Calculated properties

Within HSE06+D3, TlAgS [Pnma] is found to have a HSE06 bulk modulus of 58 GPa, a shear modulus calculated with the HSE06 hybrid functional of 18 GPa, a Young's modulus calculated with HSE06 of 49 GPa, an average speed of sound of 1.603 km/s and a minimum single-crystal shear modulus G<sub>min</sub> of 11.7 GPa.